{"compound": "orthorhombic LiSb3O4Cl2", "space_group": "Amm2", "system": "ε_biax = +3% in the (100) plane", "method": "HSE06", "calculated smallest direct gap [eV]": 3.387, "energy relative to the unstrained cell [meV/atom]": 10.70, "mean in-plane stress, positive in tension [GPa]": 3.157}
{"compound": "tetragonal AuRh2Y3", "space_group": "P4/mmm", "method": "r2SCAN", "states at the Fermi level [per eV per atom]": 0.56}
{"compound": "NiPt9Cu2", "space_group": "P4/mmm", "method": "r2SCAN", "field gradient Vzz (Ni) [×10²¹ V/m²]": 5.89, "field gradient's asymmetry (Ni)": 0.00, "quadrupole coupling size (Ni) [MHz]": 23.1, "highest NQR line (Ni) [MHz]": 11.5}
{"compound": "orthorhombic Cu3CsS3", "space_group": "Cmcm", "method": "r2SCAN", "shear modulus [GPa]": 12, "Young's modulus [GPa]": 31}
{"compound": "Ti3In", "space_group": "P4/mmm", "method": "r2SCAN", "remark": "doubtful", "mean Fermi velocity [10⁵ m/s]": 2.471}
{"compound": "cubic Ga4Rh4Zr3HfMg4", "space_group": "P-43m", "method": "rSCAN", "remark": "doubtful: it includes the strain energy of another functional's geometry", "energy of mixing from MgHfRhGa and MgZrRhGa in the F-43m structure [meV/atom]": -0.455}
{"compound": "monoclinic YCsP2O7(010) slab", "space_group": "P21/c", "system": "O termination above O, O and O", "method": "r2SCAN", "outer atoms move out from slab middle (O) [Å]": 0.05}
{"compound": "monoclinic Ag2NaTeCl8", "space_group": "P2/m", "method": "r2SCAN+rVV10", "nearest neighbours (Ag–Cl) [Å]": 2.50, "nearest neighbours (Te–Cl) [Å]": 2.53, "nearest neighbours (Na–Cl) [Å]": 2.68}